Calculated properties

At the DFT (r2SCAN) level, KSrRu₂O₈ (C2/m) shows an energy of formation of -1.45 eV/atom.
According to LAK, IrRhZnAl (F4̄3m) (remark: doubtful: it includes the strain energy of another functional's geometry) has an energy of formation of -0.77 eV/atom.
According to DFT (r2SCAN), YMg2S3 (P-3m1) has an energy of formation of -1.80 eV/atom.
According to DFT (r2SCAN), KTlSn₂F₆ (C2/c) has an energy of formation of -2.43 eV/atom.